Computed values

According to AM05, tetragonal CsNaMgSe2 (I-4m2, no. 119) has a median ħω of optical transitions of 5.578 eV.

At the r²SCAN level, AgBC4N4 (P-43m) shows a median ħω of optical transitions of 8.196 eV.

At the TM level, Sc3InO6 (R3) shows a median ħω of optical transitions of 7.761 eV.

According to G0W0+BSE, cubic Na2RbAsF6 (Fm-3m, no. 225) has a median ħω of optical transitions of 8.861 eV.

At the r²SCAN level, BiInO3 (Pna21) shows a median ħω of optical transitions of 6.462 eV.

According to PBEsol, beta-bismuth trioxide has a median ħω of optical transitions of 5.198 eV.

According to HSE06+BSE, GeSiO3 (Pm-3m) (on the lattice of GeTiO3) has a median ħω of optical transitions of 5.335 eV.

At the PBEsol level, tetragonal CaHfN2 (I41/amd, no. 141) shows a median ħω of optical transitions of 3.444 eV.

At the HSE06+BSE level, cubic NaYbF3 (Pm-3m, no. 221) shows a median ħω of optical transitions of 10.94 eV.

At the mBJ level, monoclinic Li5CuO4 (C2/m, no. 12) shows a median ħω of optical transitions of 4.902 eV.

According to PBEsol, orthorhombic Ba2Sc2O5 (Pbam, no. 55) (under an applied pressure of 6 GPa) has a median ħω of optical transitions of 8.153 eV.

At the r²SCANh level, hexagonal Na2TaVS4 (P-6m2, no. 187) shows a median ħω of optical transitions of 3.779 eV.